Crystal, Symmetry, Case, Functional, Remark, Net moment [μB/atom]
Ag2CdGeTe4, No. 82, -, HSE06+D3, -, 0.00
LuRuB2, Pnma, -, r2SCAN meta-GGA, -, 0.00
NiAu2, No. 12, -, HISS, -, 0.31
Fe8Al3, No. 166, -, PBEsol+SOC, -, 1.45
indium arsenide, -, -, r2SCAN meta-GGA, -, 0.00
NaYMnBr6, No. 163, -, r²SCAN+U+rVV10, -, 0.00
CuAsF5, No. 15, "freestanding sheet, layer number N = 1", HSE06+D3, not the ground state, 0.14
Zr2Fe3Co, No. 166, -, r2SCAN meta-GGA, -, 1.17
Zr4CN, No. 74, -, r2SCAN meta-GGA, -, 0.07
Tl2AuBr4, No. 123, -, r²SCAN+rVV10, -, 0.00
NaV2O4, No. 15, -, r²SCAN+U, -, 0.43
TaNb3C4, Cmmm, -, r2SCAN meta-GGA, -, 0.00
KPt(PO4)2, No. 147, -, r2SCAN meta-GGA, -, 0.08
Sc2SnGe, Cmcm, -, r2SCAN meta-GGA, -, 0.00
Ru6CoNi3, No. 99, -, r2SCAN meta-GGA, -, 0.24
dititanium oxide, No. 136, -, r2SCAN meta-GGA, -, 0.00
Ca4Al2Si2O11, No. 5, -, r2SCAN meta-GGA, -, 0.00
Mn2RhSe4, No. 12, -, r2SCAN meta-GGA, -, 0.00
RuAs4, No. 2, -, r²SCAN+rVV10, -, 0.00
cobalt pyrophosphate, No. 15, -, r²SCAN+U, -, 0.00
Sr2FeZrO6, No. 225, -, r²SCAN+U, -, 0.00
SrGa6, No. 123, -, r2SCAN meta-GGA, -, 0.00
Nb2CrB6, No. 191, at the lattice parameters of V2CrB6, r²SCAN+SOC, -, 0.18
Co5AlSi2, No. 71, -, r2SCAN meta-GGA, -, 0.72